First-principles data

Crystal  Space group  Functional  Result
AlBa2F7  C2/c  r2SCAN  shear modulus μ 17.6 GPa; elastic modulus (E) 47.7 GPa; Poisson's ratio 0.35; density 4.52 g/cc; B 53.7 GPa; universal anisotropy index A^U 1.7
CrCuSr2O3S  P4/nmm  r2SCAN  shear modulus μ 62.5 GPa; elastic modulus (E) 156 GPa; Poisson's ratio 0.25; density 5.27 g/cc; B 101 GPa; universal anisotropy index A^U 0.26
Sc3BBi  Pm-3m  r2SCAN  shear modulus μ 67.1 GPa; elastic modulus (E) 158 GPa; Poisson's ratio 0.18; density 5.77 g/cc; B 82.4 GPa; universal anisotropy index A^U 0.11
LaYNi4  F-43m  r2SCAN  shear modulus μ 40.2 GPa; elastic modulus (E) 108 GPa; Poisson's ratio 0.35; density 8.17 g/cc; B 117 GPa; universal anisotropy index A^U 0.21
Zr7Ir3  P63mc  r2SCAN  shear modulus μ 36.8 GPa; elastic modulus (E) 100 GPa; Poisson's ratio 0.36; density 9.52 g/cc; B 123 GPa; universal anisotropy index A^U 0.12
CoTeO3  Pnma  r2SCAN+U  shear modulus μ 53.7 GPa; elastic modulus (E) 137 GPa; Poisson's ratio 0.27; density 6.41 g/cc; B 100 GPa; universal anisotropy index A^U 0.34
FeMn2B2  P4/mbm  r2SCAN  shear modulus μ 163 GPa; elastic modulus (E) 393 GPa; Poisson's ratio 0.20; density 6.96 g/cc; B 220 GPa; universal anisotropy index A^U 0.32
CdSn2Sb2  R-3m  r2SCAN+rVV10  shear modulus μ 8 GPa; elastic modulus (E) 22 GPa